Computed values

According to DFT-PBE, hexagonal Hf3Si3N8 (space group P-6) has a cell volume V (14 atoms) of 191.6 Å³.

At the MACE-MPA-0 (machine-learned potential) level, trigonal HgGeN2 (space group P3m1) shows a cell volume of 57.07 Å³ and a number of formula units Z of 1.

At the DFT (r2SCAN) level, orthorhombic Ga3Zr2Lu (space group Cmcm) shows a unit-cell volume (24 atoms) of 481.7 Å³.

At the DFT (r2SCAN) level, cubic Co6Ta2B (space group Fm-3m) shows a unit-cell volume (36 atoms) of 397.1 Å³.

At the DFT (r2SCAN) level, rhombohedral Al2NdLaO6 (space group R32) shows a cell volume V (hexagonal axes, 30 atoms) of 323.1 Å³.

According to PBE+D3(BJ), orthorhombic ReMoS4 (space group Pmmn) has a unit-cell volume (12 atoms) of 204.4 Å³.

According to DFT (LDA), rhombohedral Ge3Ga2S6 (space group R3m) has a volume of the unit cell (hexagonal axes, 33 atoms) of 616.4 Å³ and a volume per atom of 18.68 Å³.

At the DFT-PBEsol level, tetragonal tantalum pentoxide (space group I4/mmm) shows a unit-cell volume of 264.4 Å³, a number of atoms in the cell of 14 and a volume per atom of 18.88 Å³.

At the DFT (r2SCAN) level, orthorhombic IrRhFe (space group Amm2) shows a unit cell volume (12 atoms) of 161.9 Å³.

At the PET-OMat-S (machine-learned potential) level, cubic VSr2GeO6 (space group Fm-3m) shows a cell volume of 469.0 Å³, a number of atoms in the cell of 40 and a volume per atom of 11.72 Å³.

At the DFT (r2SCAN) level, BaSr (space group P-3m1) shows a cell volume V of 245.2 Å³, a number of formula units Z of 2 and a volume per atom of 61.30 Å³.

According to PET-MAD-S 1.6 (machine-learned potential), Sc3In2AlN6 (space group C2/m) has a volume of the unit cell (24 atoms) of 269.7 Å³.